Computed values

gold(III) fluoride (R3̄c, #167) was studied in DFT-r2SCAN, where its average volume of gold atoms by Bader partitioning equals 14.9 Å³ and its average volume of fluorine atoms by Bader partitioning equals 15.5 Å³.

Within DFT-r2SCAN, B1 zinc oxide is found to have a frequency ω of the strongest infrared-active mode of 240 cm^-1, a maximum IR mode intensity of 1310 km/mol, a total infrared absorption intensity of 1310 km/mol and a highest infrared-active longitudinal optical mode frequency of 544 cm^-1. In the lab, ZnO (wurtzite, P63mc) shows a zone-centre LO phonon of 591 cm⁻¹ (E1, Raman).

Within DFT-r2SCAN, InLiPdTi (F4̄3m, #216) is found to have a density ρ of 7.215 g/cm³, a mean nearest-neighbour distance of 2.743 Å, a lattice constant a of 6.334 Å and an average distance from the In site to its 8 nearest neighbors of 2.743 Å.

Fe₂O₁₂P₃ (R3̄c, #167) was studied in r2SCAN+U, where its ratio of bulk modulus to shear modulus equals 2.60, its longitudinal wave velocity equals 6.97 km s⁻¹, its transverse wave speed c_T equals 3.52 km s⁻¹, its average sound velocity equals 3.94 km s⁻¹, its Debye temperature equals 482 K and its κ_min equals 1.3 W m-1 K-1.

Within DD-r2SCANH, CdMgTe₇Zn₅ (Cm, #8) is found to have a computed E_g (direct) of 2.322 eV.

Within DFT-r2SCAN, Cl₆KMo₂O₂ (C2/m, #12) is found to have a molecular-field ordering temperature of 464 K, a θ_CW of 449 K, a bandwidth of spin-wave excitations of 286 meV and a minimum magnon velocity v_min of 1.8 km s⁻¹.

BaK₂O₈W₂ (R3̄m, #166) was studied in TPSS (remark: doubtful), where its hole effective mass (harmonic mean over directions) equals 4.544 m₀.

Within DFT-r2SCAN, AgGa₅Sn (P4/mmm, #123) is found to have a CIELAB lightness of 93, a redness (a*) of 1, a b* value of 0.00 and a C* (CIELAB color) of 1.